Simulation summary

crystal & space group & method & result \\
\hline
GaNi$_{4}$Ti & Cmmm & r2SCAN meta-GGA & cell volume 148.9 Å³; number of atoms in the cell 12 \\
In$_{3}$Lu & Pm-3m & WC & cell volume (Z = 1) 93.05 Å³ \\
ordered In$_{0.5}$Al$_{0.5}$S & P-1 & AM05 & cell volume 196.6 Å³; number of atoms in the cell 8 \\
NiAgBa$_{2}$O$_{4}$ & Cmmm & r2SCAN meta-GGA & cell volume 258.1 Å³; number of atoms in the cell 16 \\